Calculated properties

Within MACE-MPA-0 (machine-learned potential), lanthanum aluminum silicide (LaAlSi) (P$\bar{6}$m2) is found to have a lowest optical phonon at the zone centre (negative if imaginary) of 102.2 cm⁻¹.
Ruddlesden-Popper Ba$_{2}$ZrS$_{4}$ was studied in r2SCAN meta-GGA, where its bulk modulus equals 60 GPa.
Y3ZrSb4 (P2/c) was studied in r2SCAN+rVV10, where its states at the Fermi level per eV per atom of its element (Y 4d) equals 0.31, its states at the Fermi level per eV per atom of its element (Zr 4d) equals 0.96, its states at the Fermi level per eV per atom of its element (Sb 5s) equals 0.003 and its states at the Fermi level per eV per atom of its element (Sb 5p) equals 0.10.
Electrons in KTlO (C2/m) was studied in r2SCAN + spin-orbit coupling, where its Seebeck coefficient at 300 K (doping 1e+18 per cm³) equals -445 μV/K, its Seebeck coefficient at 300 K (doping 1e+19 per cm³) equals -252 μV/K, its Seebeck coefficient at 300 K (doping 1e+20 per cm³) equals -92 μV/K and its Seebeck coefficient at 300 K (doping 1e+21 per cm³) equals -20 μV/K.
Within r2SCAN+U, CrTi$_{2}$(PO$_{4}$)$_{3}$ (C2/c) is found to have a volume of 12 Å³/atom.
zinc manganese selenide (Zn$_{3}$MnSe$_{4}$) (P$\bar{4}$3m) was studied in r2SCAN meta-GGA, where its vibrational free energy (50 K) equals 27 meV/atom, its vibrational free energy (100 K) equals 23 meV/atom, its vibrational free energy (200 K) equals 1 meV/atom, its vibrational free energy (298 K) equals -32 meV/atom, its vibrational free energy (600 K) equals -175 meV/atom and its vibrational free energy (1000 K) equals -425 meV/atom.
Within the study of doping limits (r2SCAN, against HSE06's band edges), LiNbO3-type ZnTiO$_{3}$ (R3c) is found to have a p-type doping limit above the valence-band top of 2.05 eV and a n-type doping limit below the conduction-band bottom of 0.91 eV.
ML phosphorene contacted by Ti$_{2}$CCl$_{2}$ was studied in r2SCAN+rVV10 with HSE06 band edges (remark: this method failed a lab check: a barrier's change between two contacts, against spectra), where its electron barrier equals 0.815 eV and its hole barrier equals 0.702 eV.
crystalline Hf3NbC4 on amorphous Al2O3 with 7 O/nm² between them was studied in r2SCAN meta-GGA (remark: a learned potential made the glass), where its work function of the parted electrode equals 4.983 eV.
Within r2SCAN meta-GGA, intermetallic CaAgAu$_{4}$In$_{2}$ (R$\bar{3}$m) is found to have a resistivity times mean free path along worst axis of 15.7 ×10⁻¹⁶ Ω m².
Within r2SCAN+rVV10, the (0001) facet of SnGeO$_{3}$ (R$\bar{3}$) (top layer Sn, then 3 O, from the bulk band edges) is found to have a surface electron affinity of 2.7 eV.
Within rMS-RPBEl, an Ag dopant on a Mg site (next to 2 Al, 2 In and 8 Mg) in intermetallic Mg$_{6}$InAl (P4/mmm) (16.7% Ag-doped) is found to have a density of states within about 0.4 eV of the Fermi level of 0.382 states/eV per atom.
CB electrons in thallium bismuth sulfide (TlBiS$_{2}$) (R$\bar{3}$m) was studied in HSE06 + spin-orbit coupling, where its highest power factor over relaxation time (300 K) equals 4.8 ×10¹⁰ W/(m K² s), its highest power factor over relaxation time (600 K) equals 18 ×10¹⁰ W/(m K² s) and its highest power factor over relaxation time (900 K) equals 38 ×10¹⁰ W/(m K² s).
intermetallic La$_{2}$AuSn$_{3}$ (Fmmm) was studied in r2SCAN meta-GGA, where its interband ε2 (0.5 eV) equals 43, its interband ε2 (0.75 eV) equals 25, its interband ε2 (1 eV) equals 31, its interband ε2 (1.25 eV) equals 31, its interband ε2 (1.5 eV) equals 29 and its interband ε2 (2 eV) equals 17.
nickel manganese oxide (NiMn$_{3}$O$_{8}$) (R$\bar{3}$m) was studied in r2SCAN + spin-orbit coupling, where its magnetic anisotropy constant equals 0.62 MJ/m³, its magnetic anisotropy energy equals 0.16 meV per magnetic atom, its magnetic anisotropy field equals 1.8 T, its magnetic hardness parameter equals 1.04, its bound on the energy product equals 144 kJ/m³ and its spin magnetisation equals 0.85 T.
Within r2SCAN meta-GGA, Sc$_{4}$CO$_{2}$N (I4/mmm) is found to have a states at the Fermi level per eV per atom of its element (Sc 3d) of 0.30, a states at the Fermi level per eV per atom of its element (C 2p) of 0.090, a states at the Fermi level per eV per atom of its element (O 2p) of 0.028 and a states at the Fermi level per eV per atom of its element (N 2p) of 0.051.